K$_3$Ta$_2$BiO$_9$ in No. 164 by DFT-r2SCAN → conventional cell volume (15 atoms) 198.2 Å³, volume per atom 13.22 Å³
Y$_3$Ni$_2$Si$_2$ in No. 71 by MACE-MPA-0 (machine-learned potential) → conventional cell volume (14 atoms) 279.9 Å³, volume per atom 19.99 Å³
LuInF$_4$ in No. 15 by HSE03+SOC → conventional cell volume (Z = 4) 458.7 Å³
Au$_2$HgSiS$_3$Se in No. 8 by MACE-MPA-0 (machine-learned potential) (remark: doubtful: it relaxed to a cell whose proportions differ from the given one's by over 8%) → conventional cell volume 403.3 Å³, number of formula units Z 2
KBr$_3$ in No. 2 by DFT-PBEsol → conventional cell volume (Z = 2) 300.5 Å³, volume per atom 37.56 Å³
VW in No. 129 by DFT (LDA) → conventional cell volume (4 atoms) 55.94 Å³
willemite (Zn$_2$SiO$_4$) by SCAN → conventional cell volume (hexagonal axes, Z = 18) 1556 Å³
ordered ScTa$_{0.5}$Nb$_{0.5}$Se$_4$ in No. 5 by DFT-PBEsol → conventional cell volume 532.4 Å³, number of atoms in the cell 24
NbPt$_2$Cu in No. 123 by DFT-PBEsol → conventional cell volume (4 atoms) 58.94 Å³
Ra$_3$BiO in No. 221 by r²SCAN+rVV10 → conventional cell volume (Z = 1) 175.1 Å³, volume per atom 35.02 Å³
LiTaO2 in P63/mmc by DFT-r2SCAN → conventional cell volume (Z = 2) 75.84 Å³
In$_4$SnSe$_7$ in No. 31 by r²SCAN+rVV10 → conventional cell volume 734.2 Å³, number of atoms in the cell 24
Ta$_4$Re$_4$C in No. 123 by DFT-r2SCAN → conventional cell volume 136.1 Å³, number of formula units Z 1
Sr$_2$PCl in No. 166 by optB88-vdW → conventional cell volume (hexagonal axes) 360.8 Å³, number of atoms in the cell 12
Ta3SbO10 in Pm by PET-OMAD-S+D3(BJ) (machine-learned potential) → conventional cell volume 191.3 Å³, number of atoms in the cell 14
SrNaInHg in P4/nmm by DFT-PBEsol → conventional cell volume (8 atoms) 225.9 Å³, volume per atom 28.24 Å³
Si$_4$C$_2$SnGe in No. 6 by DFT-PBE → conventional cell volume 136.2 Å³, number of formula units Z 1, volume per atom 17.02 Å³
In$_3$O$_4$ in No. 227 by r²SCAN+rVV10 → conventional cell volume 787.9 Å³, number of atoms in the cell 56, volume per atom 14.07 Å³
Mn$_3$TeO$_6$ in No. 148 by r²SCAN+rVV10 → conventional cell volume (hexagonal axes) 717.4 Å³, number of formula units Z 6
Cr$_3$Pt$_{12}$In in No. 123 by DFT-r2SCAN → conventional cell volume 242.7 Å³, number of formula units Z 1
MgAg$_2$SiS$_4$ in No. 82 by BLYP → conventional cell volume (Z = 2) 376.4 Å³
BaV10O17 in C2/c by r²SCAN+U → conventional cell volume 1213 Å³, number of atoms in the cell 112
Tl$_3$TaS$_4$ in No. 155 by DFT-r2SCAN → conventional cell volume (hexagonal axes) 1632 Å³, number of atoms in the cell 48
HgSnS in No. 156 by DFT-PBEsol → conventional cell volume 73.96 Å³, number of atoms in the cell 3
PdCuAu$_6$ in No. 139 by DFT-PBEsol → conventional cell volume (16 atoms) 256.0 Å³, volume per atom 16.00 Å³
Al5InWO12 in P1 by MACE-MPA-0 (machine-learned potential) → conventional cell volume (Z = 1) 189.6 Å³
Hf$_4$AgZnAl$_6$ in No. 12 by rev-vdW-DF2 → conventional cell volume (24 atoms) 413.8 Å³, volume per atom 17.24 Å³
KTlPbI$_4$ in No. 8 by PET-OMat-S (machine-learned potential) → conventional cell volume (14 atoms) 643.1 Å³
Al$_2$CoNi in No. 123 by DFT-PBEsol → conventional cell volume 46.02 Å³, number of formula units Z 1
Sc$_3$Zn$_2$Ga in No. 164 by DFT-PBEsol → conventional cell volume 108.1 Å³, number of formula units Z 1
W4Nb5 in P-3m1 by r²SCAN+SOC → conventional cell volume (Z = 1) 152.5 Å³, volume per atom 16.94 Å³
ordered Ge$_{0.5}$Si$_{0.5}$O$_2$ in No. 113 by DFT-PBE → conventional cell volume 107.4 Å³, number of atoms in the cell 12